Au6 Cu2 Zn1 in P4₂/mnm, tetragonal by DFT-r2SCAN -> density of states at the Fermi energy 0.32 per eV per atom
Mg2Zn3Ga4 in Fmmm by DFT-r2SCAN -> density of states at the Fermi energy 0.31 per eV per atom
Au4 Mg1 Y5 in P4/mmm, tetragonal by DFT-r2SCAN -> density of states at the Fermi energy 0.62 per eV per atom
BaRh2Sn in Pmmn by DFT-r2SCAN -> density of states at the Fermi energy 0.64 per eV per atom
Fe2 Ge3 Tm3 in Cmcm, orthorhombic by DFT-r2SCAN -> density of states at the Fermi energy 0.46 per eV per atom
YTaCo in P4/nmm by DFT-r2SCAN -> density of states at the Fermi energy 0.82 per eV per atom
Ca3Rh4Al12 in P63/mmc by DFT-r2SCAN -> density of states at the Fermi energy 0.27 per eV per atom
Ca3La in R-3m by DFT-r2SCAN -> density of states at the Fermi energy 0.92 per eV per atom
Nb1 Rh1 Ta1 V1 in P4mm, tetragonal by DFT-r2SCAN -> density of states at the Fermi energy 0.70 per eV per atom
Li3 Mn3 S8 V1 in R3̄m, rhombohedral by DFT-r2SCAN -> density of states at the Fermi energy 0.45 per eV per atom
Ba4 Cu1 in Cmce, orthorhombic by r2SCAN+rVV10 -> density of states at the Fermi energy 0.81 per eV per atom
Ru2 Sc3 Zn1 in P3̄m1, trigonal by DFT-r2SCAN -> density of states at the Fermi energy 0.42 per eV per atom
Al1 Ca2 Ni3 P4 in P4̄m2, tetragonal by DFT-r2SCAN -> density of states at the Fermi energy 0.30 per eV per atom
In1 La4 Sn3 in Pmm2, orthorhombic by DFT-r2SCAN -> density of states at the Fermi energy 0.61 per eV per atom
Hf6 Sn1 Ta1 in Pm3̄, cubic by DFT-r2SCAN -> density of states at the Fermi energy 1.18 per eV per atom
Pd2As in Amm2 by DFT-r2SCAN -> density of states at the Fermi energy 0.50 per eV per atom
VNi8B2 in C2/m by DFT-r2SCAN -> density of states at the Fermi energy 0.56 per eV per atom
Ga1 Rh1 Ru1 V1 in F4̄3m, cubic by DFT-r2SCAN -> density of states at the Fermi energy 0.93 per eV per atom
Al1 Fe1 Ni4 in C2/m, monoclinic by DFT-r2SCAN -> density of states at the Fermi energy 0.63 per eV per atom
Er2 Mg3 Ru1 in P4/mmm, tetragonal by DFT-r2SCAN -> density of states at the Fermi energy 0.41 per eV per atom
Al1 Ir3 Ti2 in Cmmm, orthorhombic by DFT-r2SCAN -> density of states at the Fermi energy 0.86 per eV per atom
Sc4MgCo3 in P4/mmm by DFT-r2SCAN -> density of states at the Fermi energy 0.33 per eV per atom
Cu1 Ga1 La1 in Pnma, orthorhombic by DFT-r2SCAN -> density of states at the Fermi energy 0.58 per eV per atom
Ni6In2AlSn3 in Pmm2 by DFT-r2SCAN -> density of states at the Fermi energy 0.50 per eV per atom
Sc4Ni2RhGa in R-3m by DFT-r2SCAN -> density of states at the Fermi energy 0.40 per eV per atom
Pd1 Se6 Zr2 in C2/m, monoclinic by r2SCAN+rVV10 -> density of states at the Fermi energy 0.37 per eV per atom
Ti5Fe7 in P-3m1 by DFT-r2SCAN -> density of states at the Fermi energy 0.60 per eV per atom
Ba1 In3 Pt2 in C2/m, monoclinic by DFT-r2SCAN -> density of states at the Fermi energy 0.39 per eV per atom
Ag1 Cu1 Ga2 Y2 in P3m1, trigonal by DFT-r2SCAN -> density of states at the Fermi energy 0.38 per eV per atom
Ca1 In1 Ir1 in Pnma, orthorhombic by DFT-r2SCAN -> density of states at the Fermi energy 0.45 per eV per atom
Ag1 Cr2 Te4 in Fd3̄m, cubic by r2SCAN+rVV10 -> density of states at the Fermi energy 0.37 per eV per atom
Mn1 Ti2 Zr1 in Immm, orthorhombic by DFT-r2SCAN -> density of states at the Fermi energy 0.63 per eV per atom